Computed values

HgPbS2 in P-4m2
functional: vdW-DF-cx
remark: doubtful
reciprocal of the direction-averaged inverse hole effective mass: 1.001 m0

Ti3Mo3Ge2Si in P-62m
functional: mBEEF
mean atomic volume: 15.1 Å³/atom

Ba2Al3FeO8 in P3
functional: r²SCAN
mean atomic volume: 15.3 Å³/atom

Li2Sc2TiS6 in C2/m
functional: r²SCAN
scandium 3d occupation number per atom: 1.6
titanium 3d occupation number per atom: 2.5
sulfur 3p occupation number per atom: 4.8
VBM-referenced center of mass of the occupied S 3p partial DOS: -2.35 eV